Calculated properties

[PET-OMAD-S (machine-learned potential)] AuInTe2 (space group R3m): unit cell volume (hexagonal axes, Z = 3) = 395.1 Å³
[DFT-HSE06] B2O6PbZn (space group R-3): cell volume (hexagonal axes) = 305.7 Å³, number of formula units Z = 3
[DFT-r2SCAN] MgMn3OTe3 (space group C2): unit cell volume = 407.9 Å³, number of atoms in the cell = 16
[DFT-HSE06] ordered Mn3Si0.5Ge0.5C (space group I-42m) (remark: doubtful: it relaxed to a cell whose proportions differ from the given one's by over 8%): cell volume = 281.0 Å³, number of atoms in the cell = 20, volume per atom = 14.05 Å³